When Ti2S3 (hexagonal) is measured, the density is 3.56 g/cm³. Calculations on rhombohedral Ti2S3 (titanium(III) sulfide) (R-3c, No. 167) with r²SCAN yield an E_hull of 64 meV per atom, a crystal binding energy relative to isolated atoms of 5.22 eV per atom, a density of states at the Fermi level of 0.61 per eV per atom, a Sommerfeld parameter γ from the bare DOS at E_F of 7.15 mJ/(mol K²) and a ρ of 3.57 g cm⁻³.

With r²SCAN, we obtain for NiAs-type chromium monotelluride (CrTe) an isochoric heat capacity C_V at T = 50 K of 22.0 J/(mol K), an isochoric heat capacity C_V at T = 100 K of 38.8 J/(mol K), an isochoric heat capacity C_V at T = 200 K of 46.6 J/(mol K), an isochoric heat capacity C_V at T = 298 K of 48.4 J/(mol K), an isochoric heat capacity C_V at T = 600 K of 49.6 J/(mol K) and an isochoric heat capacity C_V at T = 1000 K of 49.8 J/(mol K).